r2SCAN meta-GGA run on monoclinic AgP₂ (P2₁/c, #14), (10-1) surface, top layer P, then P and Ag finished: surface energy = 0.81 J/m²
DFT (PBEsol) run on CoNiAgCu (Pmm2), +1% uniaxial strain along [001] finished: uniaxial stress, positive in tension = 1.603 GPa
r2SCAN meta-GGA run on orthorhombic UCoGe (Pnma, #62) finished: electrons per atom (filled shells, Ge 4s) = 1.2, band centre from the Fermi level (filled shells, Ge 4s) = -8.84 eV, electrons per atom (filled shells, Ge 4p) = 2.8, band centre from the Fermi level (filled shells, Ge 4p) = -2.81 eV
r2SCAN+rVV10 shifted to the HSE06 gap run on monoclinic VOF₃ (Pc, #7) finished: onset of direct absorption at 1 per μm = 4.86 eV, computed onset above band gap = 0.07 eV, onset of direct absorption at 10 per μm = 4.96 eV, direct absorption at 589 nm = 0.00 per μm, efficiency of an ideal solar cell 0.5 μm thick by direct absorption = 0.0 %